Simulation summary

When TlNbF₆ (R3̄) is calculated with r2SCAN meta-GGA, the electron mass (in the ab plane) is 14 m_e and the electron mass (along c) is 9.7 m_e.